Computed values

Compound	Space group	Theory	Remark	Result
Zr<sub>6</sub>BeSb<sub>2</sub>	P-62m, hexagonal	r2SCAN	-	volume of the conventional unit cell (Z = 1) 192.2 Å³; volume per atom 21.35 Å³
HfTiS<sub>2</sub>Se<sub>2</sub>	P2/m, monoclinic	PBE+D3(BJ)	-	unit cell volume (6 atoms) 127.0 Å³
TaAl<sub>15</sub>C<sub>8</sub>	P3m1, trigonal	r2SCANh	-	volume of the unit cell 316.3 Å³; number of atoms in the cell 24; volume per atom 13.18 Å³
CeNi<sub>2</sub>GeP	I4mm, tetragonal	r2SCAN	-	cell volume V 154.7 Å³; number of formula units Z 2; volume per atom 15.47 Å³
ZnSn<sub>3</sub>O<sub>4</sub>	P4mm, tetragonal	PBE+D3(BJ)	-	unit-cell volume 137.5 Å³; number of formula units Z 1
cobalt mononitride	F-43m, cubic	CHGNet 0.3.0 (machine-learned potential)	-	cell volume V 77.17 Å³; number of formula units Z 4
AgMnO<sub>2</sub>	P2/c, monoclinic	PBEsol	-	cell volume V (8 atoms) 94.75 Å³; volume per atom 11.84 Å³
nickel(II) metavanadate	C2/m, monoclinic	PBEsol	-	unit cell volume 220.9 Å³; number of atoms in the cell 18
Sr2IrPtSi2	P-4m2	r2SCAN	-	unit cell volume 147.8 Å³; number of atoms in the cell 6
CuAu-ordered Ga<sub>2</sub>SbAs	-	r2SCAN+rVV10	-	cell volume 101.6 Å³; number of formula units Z 1
Bi<sub>2</sub>TeO<sub>6</sub>	Ccce, orthorhombic	MACE-MPA-0 (machine-learned potential)	-	cell volume V 537.9 Å³; number of atoms in the cell 36
YAl2	Fd-3m	PBEsol	-	volume of the conventional unit cell 477.1 Å³; number of formula units Z 8
rock-salt zirconium(IV) carbide	-	SCAN	-	volume of the conventional unit cell 104.2 Å³; number of formula units Z 4; volume per atom 13.03 Å³
CuCl	Fm-3m	MACE-MPA-0 (machine-learned potential)	-	cell volume (Z = 4) 136.3 Å³
NbO2F	Imma	r2SCAN	-	unit cell volume 731.0 Å³; number of formula units Z 12
Ga<sub>5</sub>C	P2/m, monoclinic	r2SCAN	-	unit cell volume 903.4 Å³; number of formula units Z 8
C<sub>20</sub>H<sub>8</sub>Se<sub>2</sub>	P2<sub>1</sub>/c, monoclinic	SevenNet-0+D3(BJ) (machine-learned potential)	doubtful: it relaxed to a cell whose proportions differ from the given one's by over 8%	volume of the unit cell (Z = 2) 635.7 Å³
WOBr2I2	P-1	rev-vdW-DF2	-	cell volume 169.7 Å³; number of formula units Z 1
ZnPb<sub>3</sub>O<sub>4</sub>	Amm2, orthorhombic	r2SCAN	doubtful: two programs disagree under PBEsol	unit cell volume 310.0 Å³; number of formula units Z 2
InAl2Ga2As5	Imm2	r2SCAN+SOC	-	unit cell volume 476.6 Å³; number of atoms in the cell 20
nickel trialuminide	R-3m, rhombohedral	PBEsol	-	volume of the unit cell (hexagonal axes) 170.4 Å³; number of formula units Z 3
Ga<sub>2</sub>AlN<sub>3</sub>	F222, orthorhombic	HSE06	-	unit-cell volume 264.8 Å³; number of formula units Z 4
LiLu<sub>2</sub>NbO<sub>6</sub>	Pmn2<sub>1</sub>, orthorhombic	HSE06	-	unit cell volume 256.0 Å³; number of atoms in the cell 20
C<sub>6</sub>H<sub>18</sub>Cl<sub>4</sub>MnN<sub>2</sub>	P2<sub>1</sub>/c, monoclinic	r2SCAN+rVV10	-	unit cell volume (62 atoms) 680.1 Å³; volume per atom 10.97 Å³
BaSrCaB<sub>2</sub>O<sub>6</sub>	Cm, monoclinic	r2SCAN+D3(BJ)	-	unit cell volume 287.4 Å³; number of atoms in the cell 22
Ba2Sc2O5	P4/mmm	HSE06	-	unit cell volume (Z = 1) 141.0 Å³
ZrMo<sub>3</sub>CN<sub>3</sub>	P3m1, trigonal	r2SCAN	-	unit-cell volume 85.13 Å³; number of formula units Z 1
GeMnO<sub>3</sub>	R-3, rhombohedral	LDA	-	conventional cell volume (hexagonal axes) 365.3 Å³; number of formula units Z 6
diindium trisulfide	Cm, monoclinic	PBEsol	-	unit cell volume 256.9 Å³; number of atoms in the cell 10
Co5Si	Cmmm	r2SCAN	-	unit-cell volume 130.3 Å³; number of formula units Z 2
CaPdSi	P2<sub>1</sub>/c, monoclinic	r2SCAN	-	unit cell volume 235.1 Å³; number of formula units Z 4
MnNbO<sub>4</sub>	Cmmm, orthorhombic	PET-OMat-S (machine-learned potential)	not the ground state	unit-cell volume (12 atoms) 143.8 Å³